isotropic Eliashberg theory in r2SCAN run on Li5 Tl2 in #166 finished: r2SCAN superconducting transition temperature from isotropic Eliashberg theory = 1.3 K